First-principles data

Sc5Ge2Te2 (Cmce); PBEsol; magnetic moment 0.00 μB per formula unit